{"formula": "SrSiV₂O₈", "sg": "P3̄", "case": "neutral Cuᵢ defect, 36-atom cell", "xc": "vdW-DF-C09", "net spin magnetic moment per cell [μ_B]": 1, "largest on-site spin moment [μ_B]": 0.253}
{"formula": "Ta2VB6", "sg": "P6/mmm", "xc": "r²SCAN", "Ta-5d N(EF) per eV per Ta atom": 0.54, "V-3d N(EF) per eV per V atom": 1.18, "B-2p N(EF) per eV per B atom": 0.10}
{"formula": "Ag8Au", "sg": "I4/mmm", "xc": "r²SCAN", "volume per atom [A^3/atom]": 17.3}
{"formula": "LiBiSSe", "sg": "R3m", "xc": "PBEsol", "formation enthalpy [eV atom⁻¹]": -0.76}